We ran Boltzmann transport with scattering in proportion to the density of states (r2SCAN's bands fitted to HSE06's, with spin-orbit coupling) on ZrMoTeSeS2 in No. 164 (temperature: 300, bands: hse06) and found that its Seebeck coefficient S at 300 K and zero doping for a scattering rate proportional to the density of states is -12 μV/K.